ScInTe₃ (Cmc2₁, orthorhombic), at 300 K
functional: r2SCAN+rVV10
lattice thermal conductivity within one 100 nm grain (a): 2.7 W/(m K)
lattice thermal conductivity within one 100 nm grain (b): 0.35 W/(m K)
lattice thermal conductivity within one 100 nm grain (c): 1.7 W/(m K)